First-principles data

Compound; Space group; Case; Method; Remark; Result; expt.
NiRh5Zn2B2; P4/mbm; -; r²SCAN; -; "E_above_hull 62 meV/atom; cohesive energy 5.04 eV per atom; density of states at the Fermi energy 0.36 per eV per atom; Sommerfeld constant without mass enhancement 8.6 mJ/(mol K²); ρ_calc 9.96 g/cm³"; -
ZrRh4In3; I4/mmm; -; r²SCAN; -; "E_above_hull 0.0 meV/atom; cohesive energy 5.02 eV per atom; density of states at the Fermi energy 0.41 per eV per atom; Sommerfeld constant without mass enhancement 7.68 mJ/(mol K²); ρ_calc 10.54 g/cm³"; -
Sr2Rh5Ge4; Fmmm; -; r²SCAN; -; "E_above_hull 46 meV/atom; cohesive energy 4.97 eV per atom; density of states at the Fermi energy 0.50 per eV per atom; Sommerfeld constant without mass enhancement 12.9 mJ/(mol K²); ρ_calc 7.83 g/cm³"; -
Tb6Br7; C2/m; -; r²SCAN+rVV10; -; "E_above_hull 58 meV/atom; density of states at the Fermi energy 0.29 per eV per atom; Sommerfeld constant without mass enhancement 9.0 mJ/(mol K²); ρ_calc 6.55 g/cm³; total magnetic moment without the 4f contribution 0.00 μB per formula unit"; -
CsNa2Ge17; Fd-3m; -; r²SCAN; -; "E_above_hull 3 meV/atom; cohesive energy 3.51 eV per atom; density of states at the Fermi energy 0.31 per eV per atom; Sommerfeld constant without mass enhancement 14.4 mJ/(mol K²); ρ_calc 4.98 g/cm³"; -
MnIr3; P4/mmm; +1.5% biaxial strain in the (110) plane; PBEsol+DMFT; not the ground state; linear specific heat coefficient γ 27.984 mJ/(mol K²); -
LiNbO3-type MgTiO3; -; -; PET-OMAD-S (machine-learned potential); -; "frequency of the lowest Γ-point optical mode (negative values denote imaginary frequencies) 221.0 1/cm; linear CTE α_avg (300 K) 10.95 ppm/°C; macroscopic Grüneisen parameter at 300 K 1.774; constant-pressure heat capacity at 300 K 94.75 J/(mol K); entropy at 298.15 K 76.35 J/(mol K)"; "MgTiO3 (R-3): linear thermal expansion coefficient 9.2 10⁻⁶/K (313 to 673 K, commercial dielectric ceramic grade); MgTiO3 (geikielite, R-3): heat capacity 91.9 J/(mol K) (298.15 K); MgTiO3 (geikielite, rhombohedral, R-3): standard entropy 17.82 cal/(mol K) (298 K)"
LaTiIr2Ga; I-4m2; -; r²SCAN; -; "E_above_hull 29 meV/atom; cohesive energy 6.01 eV per atom; density of states at the Fermi energy 0.73 per eV per atom; Sommerfeld constant without mass enhancement 8.55 mJ/(mol K²); ρ_calc 11.02 g/cm³; formation energy per atom including spin-orbit coupling -0.858 eV per atom"; -
BaAsF; Cmcm; -; r²SCAN+rVV10; -; "E_above_hull 0.0 meV/atom; cohesive energy 4.68 eV per atom; density of states at the Fermi energy 0.18 per eV per atom; Sommerfeld constant without mass enhancement 1.26 mJ/(mol K²); ρ_calc 5.42 g/cm³"; -
Pd2Zn2In; P4/mbm; -; r²SCAN; -; "E_above_hull 95 meV/atom; cohesive energy 3.14 eV per atom; density of states at the Fermi energy 0.33 per eV per atom; Sommerfeld constant without mass enhancement 3.90 mJ/(mol K²); ρ_calc 9.45 g/cm³"; -
CoNi14Pd; Amm2; -; r²SCAN; -; "E_above_hull 44 meV/atom; cohesive energy 4.59 eV per atom; density of states at the Fermi energy 1.16 per eV per atom; Sommerfeld constant without mass enhancement 43.8 mJ/(mol K²); ρ_calc 9.40 g/cm³"; -
CaSn4; Cmcm; -; r²SCAN; -; "E_above_hull 78 meV/atom; cohesive energy 3.28 eV per atom; density of states at the Fermi energy 0.48 per eV per atom; Sommerfeld constant without mass enhancement 5.65 mJ/(mol K²); ρ_calc 6.22 g/cm³; formation energy per atom including spin-orbit coupling -0.250 eV per atom"; -